First-principles data

With r2SCAN, we obtain for aluminum diboride (AlB2) in #191 (calculated at 600 K) (remark: metallic, and in good metals electrons carry most of the heat; by r2SCAN, their part is 180 W/(m K) at 300 K; the lattice part leaves out scattering by electrons, so may be too high) a phonon thermal conductivity of 19 W/m-K, a phonon thermal conductivity of the isotopically pure crystal of 20 W/m-K, a κ_lat (grain size 100 nm) of 16 W/m-K, a lattice thermal diffusivity of 4.5 mm²/s, a ρc_v of 4.25 MJ/(m³ K) and a mode-heat-capacity-weighted average anharmonic linewidth as a percentage of frequency of 3.1. With r2SCAN, we obtain for La2H4S in #166 (calculated at 300 K) a phonon thermal conductivity of 16 W/m-K, a phonon thermal conductivity of the isotopically pure crystal of 16 W/m-K, a κ_lat (grain size 100 nm) of 9.7 W/m-K, a lattice thermal diffusivity of 9.6 mm²/s, a ρc_v of 1.64 MJ/(m³ K) and a mode-heat-capacity-weighted average anharmonic linewidth as a percentage of frequency of 1.3. With r2SCAN, we obtain for IrRuBaO6 in #149 (calculated at 300 K) a phonon thermal conductivity of 5.3 W/m-K, a phonon thermal conductivity of the isotopically pure crystal of 5.3 W/m-K, a κ_lat (grain size 100 nm) of 4.2 W/m-K, a lattice thermal diffusivity of 2.5 mm²/s, a ρc_v of 2.12 MJ/(m³ K) and a mode-heat-capacity-weighted average anharmonic linewidth as a percentage of frequency of 1.4. Calculations on BaP15 in #2 (calculated at 300 K) with r2SCAN+rVV10 (remark: metallic, and in good metals electrons carry most of the heat; the lattice part leaves out scattering by electrons, so may be too high) yield an a-axis phonon thermal conductivity κph of 2.4 W/m-K, a b-axis lattice thermal conductivity of 3.9 W/m-K and a κL,c of 1.4 W/m-K. Calculations on MoIn2SbO8 in #65 (calculated at 300 K) with r2SCAN+U yield an a-axis phonon thermal conductivity κph of 25 W/m-K, a b-axis lattice thermal conductivity of 15 W/m-K and a κL,c of 32 W/m-K. With r2SCAN, we obtain for MgCaLiSiN3 in #12 (calculated at 600 K) an a-axis phonon thermal conductivity κph of 3.5 W/m-K, a b-axis lattice thermal conductivity of 2.8 W/m-K and a κL,c of 3.3 W/m-K. With r2SCAN, we obtain for Sr3GeO5 in #130 (calculated at 600 K) a phonon thermal conductivity of 1.4 W/m-K, a phonon thermal conductivity of the isotopically pure crystal of 1.4 W/m-K, a κ_lat (grain size 100 nm) of 1.4 W/m-K, a lattice thermal diffusivity of 0.57 mm²/s, a ρc_v of 2.53 MJ/(m³ K) and a mode-heat-capacity-weighted average anharmonic linewidth as a percentage of frequency of 7.9. Calculations on NaC6O2Br4 in P21/c (at 300 K) with r2SCAN+rVV10 yield a phonon thermal conductivity of 0.85 W/m-K, a phonon thermal conductivity of the isotopically pure crystal of 0.86 W/m-K, a κ_lat (grain size 100 nm) of 0.78 W/m-K, a lattice thermal diffusivity of 0.55 mm²/s, a ρc_v of 1.56 MJ/(m³ K) and a mode-heat-capacity-weighted average anharmonic linewidth as a percentage of frequency of 3.6. With r2SCAN, we obtain for lanthanum oxyselenide (La2O2Se) in #164 (calculated at 300 K) an a-axis phonon thermal conductivity κph of 11 W/m-K, a b-axis lattice thermal conductivity of 11 W/m-K and a κL,c of 8.5 W/m-K. Calculations on BiAgSr3O6 in #167 (calculated at 300 K) with r2SCAN yield a phonon thermal conductivity of 1.6 W/m-K, a phonon thermal conductivity of the isotopically pure crystal of 1.6 W/m-K, a κ_lat (grain size 100 nm) of 1.4 W/m-K, a lattice thermal diffusivity of 0.70 mm²/s, a ρc_v of 2.31 MJ/(m³ K) and a mode-heat-capacity-weighted average anharmonic linewidth as a percentage of frequency of 5.1. Calculations on wurtz-stannite CCdTS (calculated at 300 K) with r2SCAN yield a phonon thermal conductivity of 5.6 W/m-K, a phonon thermal conductivity of the isotopically pure crystal of 5.6 W/m-K, a κ_lat (grain size 100 nm) of 2.6 W/m-K, a lattice thermal diffusivity of 3.1 mm²/s, a ρc_v of 1.80 MJ/(m³ K) and a mode-heat-capacity-weighted average anharmonic linewidth as a percentage of frequency of 2.1. Calculations on AlGeTe in #166 (calculated at 600 K) with r2SCAN+rVV10 yield a phonon thermal conductivity of 8.6 W/m-K, a phonon thermal conductivity of the isotopically pure crystal of 9.0 W/m-K, a κ_lat (grain size 100 nm) of 5.1 W/m-K, a lattice thermal diffusivity of 6.0 mm²/s, a ρc_v of 1.44 MJ/(m³ K) and a mode-heat-capacity-weighted average anharmonic linewidth as a percentage of frequency of 1.0. Calculations on GaAgSiSe4 in #82 (calculated at 300 K) with r2SCAN+rVV10 yield a phonon thermal conductivity of 2.1 W/m-K, a phonon thermal conductivity of the isotopically pure crystal of 2.1 W/m-K, a κ_lat (grain size 100 nm) of 1.3 W/m-K, a lattice thermal diffusivity of 1.4 mm²/s, a ρc_v of 1.54 MJ/(m³ K) and a mode-heat-capacity-weighted average anharmonic linewidth as a percentage of frequency of 2.4. With r2SCAN, we obtain for LaBa2AsO6 in #225 (calculated at 600 K) a phonon thermal conductivity of 2.2 W/m-K, a phonon thermal conductivity of the isotopically pure crystal of 2.2 W/m-K, a κ_lat (grain size 100 nm) of 1.9 W/m-K, a lattice thermal diffusivity of 0.82 mm²/s, a ρc_v of 2.63 MJ/(m³ K) and a mode-heat-capacity-weighted average anharmonic linewidth as a percentage of frequency of 4.9. Calculations on VSc2MnO6 in #1 (calculated at 300 K) with r2SCAN+U yield a phonon thermal conductivity of 7.5 W/m-K, a phonon thermal conductivity of the isotopically pure crystal of 7.5 W/m-K, a κ_lat (grain size 100 nm) of 4.7 W/m-K, a lattice thermal diffusivity of 2.6 mm²/s, a ρc_v of 2.87 MJ/(m³ K) and a mode-heat-capacity-weighted average anharmonic linewidth as a percentage of frequency of 2.1. Calculations on α-NaMnO2 in C2/m (at 300 K) with r2SCAN+U yield a phonon thermal conductivity of 15 W/m-K, a phonon thermal conductivity of the isotopically pure crystal of 15 W/m-K, a κ_lat (grain size 100 nm) of 11 W/m-K, a lattice thermal diffusivity of 4.8 mm²/s, a ρc_v of 3.04 MJ/(m³ K) and a mode-heat-capacity-weighted average anharmonic linewidth as a percentage of frequency of 2.4. Calculations on ScBiTeO6 in #163 (calculated at 600 K) with r2SCAN yield an a-axis phonon thermal conductivity κph of 2.1 W/m-K, a b-axis lattice thermal conductivity of 2.1 W/m-K and a κL,c of 1.9 W/m-K. Calculations on InMnY3S7 in #173 (calculated at 600 K) with r2SCAN yield an a-axis phonon thermal conductivity κph of 0.68 W/m-K, a b-axis lattice thermal conductivity of 0.68 W/m-K and a κL,c of 0.92 W/m-K. With r2SCAN+U, we obtain for γ-lithium iron(III) oxide in #141 (calculated at 300 K) an a-axis phonon thermal conductivity κph of 8.1 W/m-K, a b-axis lattice thermal conductivity of 8.1 W/m-K and a κL,c of 6.6 W/m-K. With r2SCAN, we obtain for GaSiO3 in #162 (calculated at 600 K) an a-axis phonon thermal conductivity κph of 20 W/m-K, a b-axis lattice thermal conductivity of 20 W/m-K and a κL,c of 12 W/m-K. With r2SCAN, we obtain for ZnRu2O6 in P321 (at 600 K) a phonon thermal conductivity of 5.2 W/m-K, a phonon thermal conductivity of the isotopically pure crystal of 5.3 W/m-K, a κ_lat (grain size 100 nm) of 3.8 W/m-K, a lattice thermal diffusivity of 1.4 mm²/s, a ρc_v of 3.76 MJ/(m³ K) and a mode-heat-capacity-weighted average anharmonic linewidth as a percentage of frequency of 3.6. Calculations on TaFeTe3 in #11 (calculated at 300 K) with r2SCAN+rVV10 yield a phonon thermal conductivity of 4.4 W/m-K, a phonon thermal conductivity of the isotopically pure crystal of 4.4 W/m-K, a κ_lat (grain size 100 nm) of 2.7 W/m-K, a lattice thermal diffusivity of 2.9 mm²/s, a ρc_v of 1.49 MJ/(m³ K) and a mode-heat-capacity-weighted average anharmonic linewidth as a percentage of frequency of 1.1. With r2SCAN+rVV10, we obtain for ordered YAgTe1.5Se0.5 in #8 (calculated at 300 K) a phonon thermal conductivity of 0.83 W/m-K, a phonon thermal conductivity of the isotopically pure crystal of 0.83 W/m-K, a κ_lat (grain size 100 nm) of 0.65 W/m-K, a lattice thermal diffusivity of 0.57 mm²/s, a ρc_v of 1.44 MJ/(m³ K) and a mode-heat-capacity-weighted average anharmonic linewidth as a percentage of frequency of 6.7. Calculations on AlCuCa2O5 in #46 (calculated at 300 K) with r2SCAN yield an a-axis phonon thermal conductivity κph of 3.4 W/m-K, a b-axis lattice thermal conductivity of 4.7 W/m-K and a κL,c of 4.9 W/m-K. With r2SCAN, we obtain for Zn2Ba2SbAsF2 in #99 (calculated at 300 K) (remark: These force constants put the top of the spectrum at 286 cm⁻¹, where frozen waves give 309, so the fit is doubtful) a phonon thermal conductivity of 3.0 W/m-K, a phonon thermal conductivity of the isotopically pure crystal of 3.0 W/m-K, a κ_lat (grain size 100 nm) of 2.2 W/m-K, a lattice thermal diffusivity of 1.7 mm²/s, a ρc_v of 1.74 MJ/(m³ K) and a mode-heat-capacity-weighted average anharmonic linewidth as a percentage of frequency of 3.1. Calculations on Bi2Pb2Te5 in #164 (calculated at 300 K) with r2SCAN+rVV10 yield a phonon thermal conductivity of 1.5 W/m-K, a phonon thermal conductivity of the isotopically pure crystal of 1.5 W/m-K, a κ_lat (grain size 100 nm) of 1.2 W/m-K, a lattice thermal diffusivity of 1.3 mm²/s, a ρc_v of 1.16 MJ/(m³ K) and a mode-heat-capacity-weighted average anharmonic linewidth as a percentage of frequency of 1.6. Calculations on Ba4TeSeI2 in #10 (calculated at 300 K) with r2SCAN+rVV10 (remark: metallic, and in good metals electrons carry most of the heat; the lattice part leaves out scattering by electrons, so may be too high) yield an a-axis phonon thermal conductivity κph of 5.9 W/m-K, a b-axis lattice thermal conductivity of 6.2 W/m-K and a κL,c of 5.3 W/m-K. With r2SCAN, we obtain for Ta2ThO7 in #12 (calculated at 300 K) a phonon thermal conductivity of 2.9 W/m-K, a phonon thermal conductivity of the isotopically pure crystal of 2.9 W/m-K, a κ_lat (grain size 100 nm) of 2.5 W/m-K, a lattice thermal diffusivity of 1.2 mm²/s, a ρc_v of 2.51 MJ/(m³ K) and a mode-heat-capacity-weighted average anharmonic linewidth as a percentage of frequency of 5.2. With r2SCAN, we obtain for RuCa2K3O6 in #12 (calculated at 300 K) a phonon thermal conductivity of 5.5 W/m-K, a phonon thermal conductivity of the isotopically pure crystal of 5.6 W/m-K, a κ_lat (grain size 100 nm) of 3.8 W/m-K, a lattice thermal diffusivity of 2.3 mm²/s, a ρc_v of 2.37 MJ/(m³ K) and a mode-heat-capacity-weighted average anharmonic linewidth as a percentage of frequency of 1.7. Calculations on VSb3Se8 in #166 (calculated at 600 K) with r2SCAN+rVV10 (remark: metallic, and in good metals electrons carry most of the heat; the lattice part leaves out scattering by electrons, so may be too high) yield a phonon thermal conductivity of 3.0 W/m-K, a phonon thermal conductivity of the isotopically pure crystal of 3.0 W/m-K, a κ_lat (grain size 100 nm) of 2.1 W/m-K, a lattice thermal diffusivity of 1.9 mm²/s, a ρc_v of 1.59 MJ/(m³ K) and a mode-heat-capacity-weighted average anharmonic linewidth as a percentage of frequency of 3.0. With r2SCAN, we obtain for Ni3P in I-4 (at 600 K) (remark: metallic, and in good metals electrons carry most of the heat; the lattice part leaves out scattering by electrons, so may be too high) an a-axis phonon thermal conductivity κph of 1.7 W/m-K, a b-axis lattice thermal conductivity of 1.7 W/m-K and a κL,c of 1.6 W/m-K. Calculations on R-niobium(V) oxide (calculated at 600 K) with r2SCAN yield a phonon thermal conductivity of 4.8 W/m-K, a phonon thermal conductivity of the isotopically pure crystal of 4.8 W/m-K, a κ_lat (grain size 100 nm) of 4.1 W/m-K, a lattice thermal diffusivity of 1.8 mm²/s, a ρc_v of 2.70 MJ/(m³ K) and a mode-heat-capacity-weighted average anharmonic linewidth as a percentage of frequency of 6.1.